Simulation summary

r2SCAN + spin-orbit coupling predicts that trigonal WMo2Te4Se2 in P3m1 (remark: The undoped crystal's own electrons and holes change the coefficient by 10 μV/K or more up to 10¹⁹ per cm³ at 600 K and up to 10²⁰ at 900 K, and the second set's often at heavier doping and lower temperature too. Those values, of which some even have their sign reversed, hang on the gap, and on giving electrons and holes the same relaxation time. r2SCAN usually makes a gap too narrow. HSE06 gives these bands a gap of 0.71 eV) has a undoped Seebeck coefficient (300 K) of -390 μV/K, a undoped Seebeck coefficient (600 K) of -256 μV/K and a undoped Seebeck coefficient (900 K) of -206 μV/K.
DFT-r2SCAN predicts that orthorhombic Ba3In11 in Immm has a permittivity at 633 nm (ε1) of -7.9 and a permittivity at 633 nm (ε2) of 24.
r2SCAN with HSE06 band edges predicts that phosphorus incorporated on the sulfur sublattice (PS) in triclinic Sc2S3 in P-1 (site 2i at 0.01 0.71 0.88) has a transition level above valence band (+1/0) of 0.47 eV, a transition level below conduction band (+1/0) of 1.76 eV, a transition level above valence band (0/-1) of 0.66 eV and a transition level below conduction band (0/-1) of 1.57 eV.
PBEsol, with the gap widened to HSE06's predicts that monoclinic Cs3ErS3 in C2/m (remark: 4f levels left out) has an electronic permittivity with the gap widened to HSE06's of 3.2 and a static permittivity with the gap widened to HSE06's of 8.3.
r2SCAN+rVV10 with HSE06 band edges predicts that hydrogen at an interstitial site (H(i)) in 2H-MoSe2 (in the growth that favours it most) (remark: The perfect crystal gains by a distortion that a defect or a carrier set off in another calculation, so it is probably unstable at 0 K, and these numbers are for the undistorted form) has a formation energy with Fermi level at valence band top (charge +1) of 0.95 eV, a formation energy with Fermi level at valence band top (charge 0) of 1.94 eV and a formation energy with Fermi level at valence band top (charge -1) of 3.42 eV.
r2SCAN+U gives triclinic Mn12O5F19 in P1 a mean Bader basin volume (Mn) of 9.2 Å³, a mean Bader basin volume (O) of 14.1 Å³ and a mean Bader basin volume (F) of 13.3 Å³.
DFT-r2SCAN gives the monoclinic B4C (0 0 1) surface in Cm (outermost layer 2 B, subsurface 2 B, 2 B and B, from the bulk band edges) a surface ionization energy of 6.41 eV.
DFT-r2SCAN gives the rhombohedral Sc2C (11-20) surface in R-3m (13.2 Å film) a surface energy of 1.88 J/m2.
DFT-PBEsol gives monoclinic AgBa2Br5 in C2/c a computed band gap of 2.12 eV.
DFT-r2SCAN gives monoclinic Ni2GaP in P21/c a mean Bader basin volume (Ni) of 11.2 Å³, a mean Bader basin volume (Ga) of 13.2 Å³ and a mean Bader basin volume (P) of 14.0 Å³.
DFT-r2SCAN gives monoclinic BaNi2S4 in P21/m an electron mass (at 6° from the normal to the bc plane) of 0.79 m_e, an electron mass (at 6° from c) of 1.8 m_e and an electron mass (along b) of 3.9 m_e.
DFT-r2SCAN predicts that Y3RuPt2In2Sn in Amm2 has a mean Bader charge (Y) of 1.72 e, a mean Bader charge (Ru) of -1.16 e, a mean Bader charge (Pt) of -1.85 e, a mean Bader charge (In) of -0.07 e and a mean Bader charge (Sn) of -0.17 e.
DFT-r2SCAN predicts that trigonal Na2ThF6 in P321 has a formation energy of -3.85 eV/atom.
DFT-HSE06 gives monoclinic Ag2CdGeTe2Se2 in C2 a computed band gap of 0.79 eV.
r2SCAN with independent particles and HSE06's gap, at 589 nm predicts that monoclinic SrGa2O4 in P21/c (gap: HSE06, wavelength: 589, thickness: 500) has a refractive index at 589 nm, if that lies below the direct gap of 1.759 and a birefringence at 589 nm, if that lies below the direct gap of 0.032.
r2SCAN+rVV10 predicts that the Gd2Sn2O7 (110)/Si (110) interface has a work of separation of 1.79 J/m², a shortest distance across of 1.64 Å and an interface dipole of -0.731 eV.
DFT-r2SCAN gives monoclinic ThZrN2Te in P21/m an electron mass (at 10° from c) of 0.67 m_e, an electron mass (along b) of 1.0 m_e and an electron mass (at 10° from the normal to the bc plane) of 2.1 m_e.
DFT-PBEsol gives monoclinic ordered Mg0.5Zn0.5S0.25Te0.75 in Pm a bulk modulus of 45 GPa.
r2SCAN+rVV10 predicts that melt-quenched amorphous GeSbTeSe (atomic ratio Ge:Sb:Te:Se = 22.2:22.2:11.1:44.4) (remark: a learned potential made the glass; this method failed its lab check; its conductivities tend to be low) has a Allen-Feldman thermal conductivity at 300 K of 0.144 W/(m K) and a thermal diffusivity at 300 K of 0.111 mm²/s.
PET-OMAD-S (machine-learned potential) predicts that WTiGeSi3 in P4/mmm has a lowest optical phonon at the zone centre (negative if imaginary) of 74.12 cm⁻¹.
DFT-r2SCAN predicts that the 99Ru Mössbauer spectrum of rhombohedral Y4NiRu2 in R-3m has an isomer shift against Ru metal (Ru) of 0.22 mm/s, a quadrupole coupling (Ru) of -0.06 mm/s, a field gradient Vzz (Ru) of -0.81 ×10²¹ V/m² and a field gradient's asymmetry (Ru) of 0.00.
DFT-r2SCAN gives triclinic Li2Cu5Si4O14 in P-1 an elastic constant (C24) of 25.4 GPa, an elastic constant (C25) of 5.5 GPa, an elastic constant (C26) of 37.4 GPa, an elastic constant (C34) of 47.1 GPa, an elastic constant (C35) of -19.6 GPa and an elastic constant (C36) of 24.1 GPa.
DFT-r2SCAN gives DyCuSi in P63/mmc a resistivity at 300 K of 45.4 μΩ cm.
r2SCAN+rVV10 gives GeTaSe4 in C2/m a states at Fermi level with spin-orbit coupling of 0.34 per eV per atom.
rVV10 gives rock-salt LaO in Fm-3m (+1.5% biaxial strain in the (001) plane) a volume of 18.0 Å³/atom.
r2SCAN+U gives tetragonal Ac2MnScO6 in P4/mmm a field gradient Vzz (Mn) of -0.60 ×10²¹ V/m², a field gradient's asymmetry (Mn) of 0.00, a quadrupole coupling size (Mn) of 4.79 MHz, a highest NQR line (Mn) of 1.44 MHz, a field gradient Vzz (Sc) of 2.83 ×10²¹ V/m² and a field gradient's asymmetry (Sc) of 0.00.
r2SCAN+rVV10 predicts that triclinic C6H8N2O2S in P-1 has an electrons per atom (filled shells, C 2p) of 2.5, a band centre from the valence band top (filled shells, C 2p) of -5.33 eV, an electrons per atom (filled shells, H 1s) of 0.6, a band centre from the valence band top (filled shells, H 1s) of -5.13 eV, an electrons per atom (filled shells, O 2p) of 4.6 and a band centre from the valence band top (filled shells, O 2p) of -3.63 eV.
r2SCAN+rVV10 predicts that amorphous Hf51Zr29Lu12Si8 oxynitride with 29% N (remark: a learned potential made the glass) has a Cahill-Pohl minimum thermal conductivity at 300 K of 0.92 W/(m K), a Cahill-Pohl minimum thermal conductivity at high temperature of 1.0 W/(m K), a longitudinal speed of sound of 4.98 km/s and a transverse speed of sound of 2.57 km/s.
DFT-r2SCAN gives hexagonal Si8C8H3 in P63 a formation energy of -0.25 eV/atom.
r2SCAN+U+rVV10 gives CsCdTiCl6 in C2 a field gradient Vzz (Ti) of 9.02 ×10²¹ V/m², a field gradient's asymmetry (Ti) of 0.26, a quadrupole coupling size (Ti) of 53.9 MHz and a highest NQR line (Ti) of 11.5 MHz.
DFT-r2SCAN gives melt-quenched amorphous SiAlYOx (Si:Al:Y = 38:32:30) (remark: a learned potential made the glass) a static dielectric constant of 10.466.
r2SCAN+rVV10 with HSE06 band edges gives the tellurium vacancy (VTe) in monoclinic Sb2OTe2 in C2/m (site 4i at 0.35 0 0.41) (remark: further charges may be stable) a unpaired electrons (charge +2) of 0.00 and a unpaired electrons (charge +1) of 1.